First-principles data

[RPBE] rhombohedral Al₂PSb (R3m, no. 160): conventional cell volume (hexagonal axes) = 309.7 Å³, number of formula units Z = 3, volume per atom = 25.81 Å³
[PBE+D3(BJ)] orthorhombic Au₄BrCl₃ (Imm2, no. 44): conventional cell volume (16 atoms) = 407.6 Å³
[PET-OMAD-S (machine-learned potential)] orthorhombic GaAuSc (Imm2, no. 44): unit-cell volume = 214.0 Å³, number of formula units Z = 4
[r2SCAN+U] AgMnVO4 (Pnma): unit cell volume (28 atoms) = 350.6 Å³